{"formula": "two-layer MnPS4", "xc": "r2SCAN+rVV10", "normal stiffness [GPa/nm]": 47.1, "shear stiffness [GPa/nm]": 16.9, "gap between the layers' outermost nuclei [Å]": 2.22}
{"formula": "two-layer Nb3Cl8", "xc": "r2SCAN+rVV10", "remark": "this method failed a lab check: normal stiffness", "normal stiffness [GPa/nm]": 54.3}
{"formula": "two-layer ZrTe2", "xc": "r2SCAN+rVV10", "normal stiffness [GPa/nm]": 57.5, "shear stiffness [GPa/nm]": 21.6, "gap between the layers' outermost nuclei [Å]": 3.21}
{"formula": "two-layer SrB2Se6", "xc": "r2SCAN+rVV10", "normal stiffness [GPa/nm]": 123, "shear stiffness [GPa/nm]": 14.3, "gap between the layers' outermost nuclei [Å]": 2.16}
{"formula": "two-layer PdSeS", "xc": "r2SCAN+rVV10", "normal stiffness [GPa/nm]": 77.5, "shear stiffness [GPa/nm]": 22.6, "gap between the layers' outermost nuclei [Å]": 2.39}